Computed values

## Au5ZrSc4 (#12)
revTPSS results
unit-cell volume: 383.2 Å³
number of formula units Z: 2

## FeMn2Ta3 (#123)
DFT-HSE06 results
remark: doubtful: the cell isn't fully relaxed
unit cell volume: 85.54 Å³
number of atoms in the cell: 6

## Nb2GaLiO4 (#194)
DFT-r2SCAN results
unit cell volume: 173.6 Å³
number of atoms in the cell: 16

## NiVC (#28)
DFT-r2SCAN results
conventional cell volume (Z = 16): 467.0 Å³

## GaAlNP (P3m1)
DFT-PBEsol results
unit cell volume (4 atoms): 61.73 Å³

## CdGeN2 (Pna21)
DFT-PBEsol results
unit-cell volume: 209.4 Å³
number of formula units Z: 4
volume per atom: 13.09 Å³

## Al3In2N4Sb (#8)
DFT-PBEsol results
unit-cell volume: 293.7 Å³
number of atoms in the cell: 20

## zirconium trisulphide (ZrS3) (#11)
r2SCAN+D3(BJ) results
unit cell volume: 166.5 Å³
number of formula units Z: 2